Zr$_2$Hf$_2$C$_3$N [R3m] by DFT-PBEsol => unit cell volume (hexagonal axes, 24 atoms) 294.8 Å³
Cu$_2$Au$_3$ [Immm] by DFT-r2SCAN => unit-cell volume 151.7 Å³, number of formula units Z 2
CoPtFe$_6$ [P4/mmm] by EAM (force field) => unit cell volume (Z = 1) 91.97 Å³
ZnMg$_2$O$_3$ [C2/m] by DFT-r2SCAN => cell volume (Z = 4) 226.4 Å³
Pb$_3$Nb$_2$TiMg$_6$ [C2/m] by DFT-r2SCAN => unit cell volume (24 atoms) 489.8 Å³
Co$_3$FeMn$_6$ [P4/nmm] by DFT-r2SCAN => unit cell volume (Z = 2) 252.8 Å³
Pt$_3$Cs$_2$Se$_4$ [Fmmm] by HSEsol => conventional cell volume (36 atoms) 1039 Å³
wurtzite boron phosphide by r2SCAN+D3(BJ) => cell volume 46.12 Å³, number of formula units Z 2, volume per atom 11.53 Å³
SiO2 [I-4m2] by non-SCC DFTB (tight binding) => volume of the unit cell 597.5 Å³, number of formula units Z 10, volume per atom 19.92 Å³
NiSe5 [Cmmm] by r2SCAN+rVV10 => cell volume V (Z = 2) 255.6 Å³
OsCa$_2$H$_6$ [Fm$\bar{3}$m] by MACE-MPA-0 (machine-learned potential) => unit cell volume 383.1 Å³, number of formula units Z 4, volume per atom 10.64 Å³
InPd$_2$Pr [Fm$\bar{3}$m] by OFR2 => cell volume V (16 atoms) 318.1 Å³, volume per atom 19.88 Å³
Li2ReCl6 [P-31m] by rVV10 (remark: not the ground state) => unit cell volume (Z = 1) 193.8 Å³, volume per atom 21.53 Å³
CsPd(SO4)2 [C2/m] by DFT-r2SCAN => conventional cell volume 379.7 Å³, number of formula units Z 2
TaAcO$_4$ [Pbca] by DFT-r2SCAN => cell volume (48 atoms) 696.0 Å³, volume per atom 14.50 Å³
C$_{10}$N$_2$SeF$_6$ [P2$_1$] by r2SCAN+D4 => volume of the conventional unit cell (38 atoms) 467.8 Å³, volume per atom 12.31 Å³